DFT results

Within r²SCAN, CaNi2Ir3 (P6/mmm, #191) is found to have an elastic constant C11 of 318 GPa, an elastic constant C12 of 155 GPa, an elastic constant C13 of 136 GPa, an elastic constant C33 of 361 GPa and an elastic constant C44 of 92.6 GPa. SrAg5Zn2 (Immm, #71) was studied in r²SCAN, where its elastic constant C11 equals 79.1 GPa, its elastic constant C12 equals 56.3 GPa, its elastic constant C13 equals 51.2 GPa, its elastic constant C22 equals 123 GPa, its elastic constant C23 equals 57.3 GPa and its elastic constant C33 equals 92.5 GPa. Within r²SCAN+U, CeB2O4F (Pbca, #61) is found to have an elastic constant C44 of 61.4 GPa, an elastic constant C55 of 14.6 GPa and an elastic constant C66 of 22.4 GPa. YBi2MnO6 (P1, #1) was studied in r²SCAN+U, where its elastic constant C24 equals -14.2 GPa, its elastic constant C25 equals -10.6 GPa, its elastic constant C26 equals 14.0 GPa, its elastic constant C34 equals -12.5 GPa, its elastic constant C35 equals -6.0 GPa and its elastic constant C36 equals 2.5 GPa. Within r²SCAN+rVV10, CaInTe2 (P4/mmm) is found to have an elastic constant C11 of 74.9 GPa, an elastic constant C12 of 35.0 GPa, an elastic constant C13 of 26.5 GPa, an elastic constant C33 of 74.0 GPa, an elastic constant C44 of 13.5 GPa and an elastic constant C66 of 36.7 GPa. C10H14Cl2MnN2O2 (P-1, #2) was studied in r²SCAN+rVV10, where its elastic constant C24 equals 0.5 GPa, its elastic constant C25 equals -2.7 GPa, its elastic constant C26 equals -4.1 GPa, its elastic constant C34 equals 1.7 GPa, its elastic constant C35 equals 0.1 GPa and its elastic constant C36 equals 0.5 GPa. MgNiP (Pnma, #62) was studied in r²SCAN, where its elastic constant C11 equals 220 GPa, its elastic constant C12 equals 61.1 GPa, its elastic constant C13 equals 75.2 GPa, its elastic constant C22 equals 235 GPa, its elastic constant C23 equals 106 GPa and its elastic constant C33 equals 219 GPa. Within r²SCAN, CaZn3 (Pnma, #62) is found to have an elastic constant C11 of 91.8 GPa, an elastic constant C12 of 36.1 GPa, an elastic constant C13 of 40.6 GPa, an elastic constant C22 of 106 GPa, an elastic constant C23 of 31.6 GPa and an elastic constant C33 of 84.8 GPa. Within r²SCAN, CaCO3 (P321, #150) is found to have an elastic constant C11 of 152 GPa, an elastic constant C12 of 66.8 GPa, an elastic constant C13 of 58.8 GPa, an elastic constant C33 of 96.7 GPa, an elastic constant C44 of 24.2 GPa and an elastic constant C14 of 18.2 GPa. AgBi2F8 (C2/m, #12) was studied in r²SCAN, where its elastic constant C44 equals 23.4 GPa, its elastic constant C55 equals 27.9 GPa, its elastic constant C66 equals 9.0 GPa, its elastic constant C15 equals -17.3 GPa, its elastic constant C25 equals -4.4 GPa and its elastic constant C35 equals -9.4 GPa. Within r²SCAN, CaAu2In3 (Pmc21, #26) is found to have an elastic constant C11 of 87.5 GPa, an elastic constant C12 of 62.5 GPa, an elastic constant C13 of 50.6 GPa, an elastic constant C22 of 105 GPa, an elastic constant C23 of 55.8 GPa and an elastic constant C33 of 87.9 GPa. LaY2Ni4Al2 (C2/m) was studied in r²SCAN, where its elastic constant C11 equals 124 GPa, its elastic constant C12 equals 69.2 GPa, its elastic constant C13 equals 75.9 GPa, its elastic constant C22 equals 158 GPa, its elastic constant C23 equals 75.7 GPa and its elastic constant C33 equals 140 GPa. Within r²SCAN, Ta3NbC4 (Cmmm, #65) is found to have an elastic constant C44 of 190 GPa, an elastic constant C55 of 300 GPa and an elastic constant C66 of 190 GPa. Within r²SCAN, V5WRu2 (I4/mmm) is found to have an elastic constant C11 of 383 GPa, an elastic constant C12 of 225 GPa, an elastic constant C13 of 156 GPa, an elastic constant C33 of 443 GPa, an elastic constant C44 of 88.2 GPa and an elastic constant C66 of 120 GPa. BaAg2SiSe2S2 (C2, #5) was studied in r²SCAN+rVV10 and r²SCAN, where its elastic constant C11 equals 75.7 GPa, its elastic constant C12 equals 37.3 GPa, its elastic constant C13 equals 40.6 GPa, its elastic constant C22 equals 58.7 GPa, its elastic constant C23 equals 42.2 GPa and its elastic constant C33 equals 79.0 GPa. Within r²SCAN, Mn2FeAl (Pmmm) is found to have an elastic constant C11 of 153 GPa, an elastic constant C12 of 67.7 GPa, an elastic constant C13 of 94.1 GPa, an elastic constant C22 of 160 GPa, an elastic constant C23 of 65.7 GPa and an elastic constant C33 of 112 GPa. Within r²SCAN+rVV10, MgInAlTe4 (I-4) is found to have an elastic constant C16 of 1.5 GPa. Within r²SCAN+rVV10, C24H16Cl2CuN2O4 (P-1) is found to have an elastic constant C44 of 6.2 GPa, an elastic constant C55 of 11.1 GPa, an elastic constant C66 of 25.6 GPa, an elastic constant C14 of 2.3 GPa, an elastic constant C15 of 5.4 GPa and an elastic constant C16 of -13.7 GPa. rhombohedral Cr2S3 (R-3) was studied in r²SCAN, where its elastic constant C15 equals -5.7 GPa. Within r²SCAN, Ca2TiIr3 (P63/mmc) is found to have an elastic constant C11 of 247 GPa, an elastic constant C12 of 108 GPa, an elastic constant C13 of 94.2 GPa, an elastic constant C33 of 238 GPa and an elastic constant C44 of 31.5 GPa. Within r²SCAN, FeNi2 (C2/m, #12) is found to have an elastic constant C44 of 135 GPa, an elastic constant C55 of 73.5 GPa, an elastic constant C66 of 134 GPa, an elastic constant C15 of 27.2 GPa, an elastic constant C25 of -15.2 GPa and an elastic constant C35 of -37.6 GPa. Ag2CdP2S6 (C2/c, #15) was studied in r²SCAN+rVV10, where its elastic constant C44 equals 5.7 GPa, its elastic constant C55 equals 8.2 GPa, its elastic constant C66 equals 27.1 GPa, its elastic constant C15 equals -0.8 GPa, its elastic constant C25 equals -0.4 GPa and its elastic constant C35 equals 1.5 GPa. Within r²SCAN, KBiW2O8 (C2/c, #15) is found to have an elastic constant C46 of -9.3 GPa. Na3BiO3 (I-43m) was studied in r²SCAN, where its elastic constant C11 equals 81.9 GPa, its elastic constant C12 equals 26.6 GPa and its elastic constant C44 equals 29.8 GPa. TiTa4Nb3 (Pmmm) was studied in r²SCAN, where its elastic constant C11 equals 244 GPa, its elastic constant C12 equals 145 GPa, its elastic constant C13 equals 142 GPa, its elastic constant C22 equals 231 GPa, its elastic constant C23 equals 149 GPa and its elastic constant C33 equals 236 GPa. Within r²SCAN, SrMgRuGa2 (P4/mmm, #123) is found to have an elastic constant C11 of 218 GPa, an elastic constant C12 of 12.4 GPa, an elastic constant C13 of 2.8 GPa, an elastic constant C33 of 172 GPa, an elastic constant C44 of 6.7 GPa and an elastic constant C66 of 10.5 GPa. Within r²SCAN, VW5Ir6 (Immm, #71) is found to have an elastic constant C11 of 501 GPa, an elastic constant C12 of 229 GPa, an elastic constant C13 of 306 GPa, an elastic constant C22 of 604 GPa, an elastic constant C23 of 231 GPa and an elastic constant C33 of 502 GPa. Within r²SCAN+rVV10, C16H12MnN8 (C2/c, #15) is found to have an elastic constant C11 of 26.7 GPa, an elastic constant C12 of 13.9 GPa, an elastic constant C13 of 21.1 GPa, an elastic constant C22 of 21.2 GPa, an elastic constant C23 of 10.3 GPa and an elastic constant C33 of 20.8 GPa. Within r²SCAN, NiPt6Al (Fmmm) is found to have an elastic constant C44 of 80.3 GPa, an elastic constant C55 of 64.4 GPa and an elastic constant C66 of 109 GPa. Within r²SCAN, BaP2O6 (P212121, #19) is found to have an elastic constant C11 of 133 GPa, an elastic constant C12 of 32.3 GPa, an elastic constant C13 of 25.2 GPa, an elastic constant C22 of 77.3 GPa, an elastic constant C23 of 23.7 GPa and an elastic constant C33 of 83.7 GPa. MnCoAs2 (Pmc21, #26) was studied in r²SCAN, where its elastic constant C11 equals 157 GPa, its elastic constant C12 equals 40.0 GPa, its elastic constant C13 equals 57.9 GPa, its elastic constant C22 equals 147 GPa, its elastic constant C23 equals 56.7 GPa and its elastic constant C33 equals 189 GPa. Within r²SCAN, Y2NbRuSi2 (P-4m2, #115) is found to have an elastic constant C11 of 159 GPa, an elastic constant C12 of 110 GPa, an elastic constant C13 of 67.5 GPa, an elastic constant C33 of 179 GPa, an elastic constant C44 of 55.7 GPa and an elastic constant C66 of 66.3 GPa.